Crystal	Symmetry	Functional	Energy above the mixture of competing phases (RPA) [meV per atom]
BiRh₃S₆	P-31c	the RPA on the rivals' mixture (on r²SCAN's orbitals)	77